DFT results

Crystal	Symmetry	Method	Computed offset of the absorption onset above the band gap [eV]	Lowest photon energy with direct absorption coefficient α_dir ≥ 10 μm⁻¹ [eV]	Direct-transition absorption coefficient α(589 nm) [per μm]	Ideal solar cell efficiency η (thickness L = 0.5 μm, direct absorption) [%]
γ-InSe	-	r2SCAN+rVV10 shifted to the HSE06 gap	0.09	3.14	2.6	27.6
CsBaP3	C2/m, #12	r2SCAN+rVV10 shifted to the HSE06 gap	0.19	2.21	5.7	27.2
Ca2As3	P2/c, #13	r2SCAN shifted to the HSE06 gap	0.41	1.44	33	15.9
Sr2Ag2US6	C2/m, #12	r2SCAN+rVV10 shifted to the HSE06 gap	0.19	2.16	5.5	24.8
NaLiU2S5	I4/m	r2SCAN shifted to the HSE06 gap	0.11	2.18	4.8	22.5
ThNbN3	Cmcm, #63	r2SCAN shifted to the HSE06 gap	0.55	3.17	0.086	11.0
PuTiO3Cl	C2/m, #12	r2SCAN shifted to the HSE06 gap	0.06	2.66	0.00	11.0
Ag2RuBr4F2	C2/m, #12	r2SCAN+rVV10 shifted to the HSE06 gap	0.05	2.36	0.61	20.0
NaAg2SnCl8	P2/m, #10	r2SCAN+rVV10 shifted to the HSE06 gap	0.13	0.50	11	5.5
BiAlCrO6	P4_2nm, #102	r2SCAN shifted to the HSE06 gap	0.18	2.34	0.00	12.6
BaSnBr6	C2/m	r2SCAN+rVV10 shifted to the HSE06 gap	0.70	3.27	0.00	8.5
NaGa2PaCl8	P2/m, #10	r2SCAN+rVV10 shifted to the HSE06 gap	0.25	2.24	0.88	18.0